HSE06 + spin-orbit coupling predicts that holes in Ge2As2Se5 (P-3m1) has a thermoelectric power (TEP) at 900 K with doping of 1e+18 per cubic centimetre of 96 uV/K, a thermoelectric power (TEP) at 900 K with doping of 1e+19 per cubic centimetre of 415 uV/K, a thermoelectric power (TEP) at 900 K with doping of 1e+20 per cubic centimetre of 292 uV/K and a thermoelectric power (TEP) at 900 K with doping of 1e+21 per cubic centimetre of 125 uV/K.

r2SCAN + spin-orbit coupling gives electrons in K2AuBi (Cmcm) (remark: The undoped crystal's own electrons and holes change the coefficient by 10 μV/K or more up to 10¹⁸ per cm³ at 900 K, and the second set's often at heavier doping and lower temperature too. Those values hang on the gap, and on giving electrons and holes the same relaxation time. r2SCAN usually makes a gap too narrow. HSE06 gives these bands a gap of 1.28 eV) a thermoelectric power (TEP) at 900 K with doping of 1e+18 per cubic centimetre of -573 uV/K, a thermoelectric power (TEP) at 900 K with doping of 1e+19 per cubic centimetre of -407 uV/K, a thermoelectric power (TEP) at 900 K with doping of 1e+20 per cubic centimetre of -230 uV/K and a thermoelectric power (TEP) at 900 K with doping of 1e+21 per cubic centimetre of -116 uV/K.

HSE06 + spin-orbit coupling predicts that CB electrons in Ag2GeO3 (P2_12_12_1) has a thermoelectric power (TEP) at 900 K with doping of 1e+18 per cubic centimetre of -517 uV/K, a thermoelectric power (TEP) at 900 K with doping of 1e+19 per cubic centimetre of -322 uV/K and a thermoelectric power (TEP) at 900 K with doping of 1e+20 per cubic centimetre of -143 uV/K.

r2SCAN + spin-orbit coupling gives CB electrons in cubic CdRbF3 a thermoelectric power (TEP) at 900 K with doping of 1e+18 per cubic centimetre of -533 uV/K, a thermoelectric power (TEP) at 900 K with doping of 1e+19 per cubic centimetre of -336 uV/K and a thermoelectric power (TEP) at 900 K with doping of 1e+20 per cubic centimetre of -154 uV/K.

HSE06 + spin-orbit coupling predicts that CB electrons in Al3YN4 (Cm) has a thermoelectric power (TEP) at 900 K with doping of 1e+18 per cubic centimetre of -477 uV/K, a thermoelectric power (TEP) at 900 K with doping of 1e+19 per cubic centimetre of -283 uV/K and a thermoelectric power (TEP) at 900 K with doping of 1e+20 per cubic centimetre of -114 uV/K.

r2SCAN + spin-orbit coupling gives CB electrons in α-MgCl2 (R-3m) a thermoelectric power (TEP) at 900 K with doping of 1e+18 per cubic centimetre of -515 uV/K, a thermoelectric power (TEP) at 900 K with doping of 1e+19 per cubic centimetre of -319 uV/K and a thermoelectric power (TEP) at 900 K with doping of 1e+20 per cubic centimetre of -141 uV/K.

r2SCAN + spin-orbit coupling gives CB electrons in Ba3P4 (Fdd2) (remark: The undoped crystal's own electrons and holes change the coefficient by 10 μV/K or more up to 10¹⁸ per cm³ at 600 K and up to 10¹⁹ at 900 K, and the second set's often at heavier doping and lower temperature too. Those values hang on the gap, and on giving electrons and holes the same relaxation time. r2SCAN usually makes a gap too narrow. HSE06 gives these bands a gap of 1.09 eV) a thermoelectric power (TEP) at 900 K with doping of 1e+18 per cubic centimetre of -279 uV/K, a thermoelectric power (TEP) at 900 K with doping of 1e+19 per cubic centimetre of -433 uV/K, a thermoelectric power (TEP) at 900 K with doping of 1e+20 per cubic centimetre of -277 uV/K and a thermoelectric power (TEP) at 900 K with doping of 1e+21 per cubic centimetre of -107 uV/K.

HSE06 + spin-orbit coupling gives CB electrons in AlMg2AgTe4 (I-42m) a thermoelectric power (TEP) at 900 K with doping of 1e+18 per cubic centimetre of -446 uV/K, a thermoelectric power (TEP) at 900 K with doping of 1e+19 per cubic centimetre of -261 uV/K and a thermoelectric power (TEP) at 900 K with doping of 1e+20 per cubic centimetre of -155 uV/K.